DFT results

DFT (r2SCAN) run on ZrOsB (space group Pmma) finished: magnetic moment = 0.00 μB per formula unit
r²SCAN+rVV10 run on YSb3S6 (space group P21/m) finished: magnetic moment = 0.00 μB per formula unit
r²SCAN+rVV10 run on Na3As (space group P63cm) finished: magnetic moment per formula unit = 0.00 μB
r²SCAN+U run on Y4Cu4O9 (space group Pmm2, no. 25) finished: magnetic moment per formula unit = 0.00 μB
DFT (LDA) run on ZrCo3Ni3Si6 (space group Cmm2, no. 35) (remark: doubtful: the smearing may have much effect on the result) finished: net magnetic moment = 0.00 μB/formula unit
DFT (r2SCAN) run on BaNdCuTe3 (space group Cmcm, no. 63) (remark: 4f moments left out) finished: total magnetic moment = 0.00 μB/formula unit
HSE06+D3 run on HgZnSe2 (space group I-42d, no. 122) finished: net magnetic moment = 0.00 μB/formula unit
DFT (r2SCAN) run on Li2Ba (space group I41/amd) finished: net moment = 0.00 μB per formula unit
LAK run on L12 Ni3Pd finished: magnetic moment = 2.98 μB per formula unit
r²SCAN+rVV10 run on Fe5Ni7 (space group C2/m, no. 12) finished: magnetic moment = 19.06 μB/formula unit
DFT (r2SCAN) run on Pt3Si (space group Pnma) finished: net moment = 0.00 μB/formula unit
DFT (r2SCAN) run on Cr3Nb2WN6 (space group Cmmm) (remark: another spin order may be lower) finished: net moment = 6.93 μB/formula unit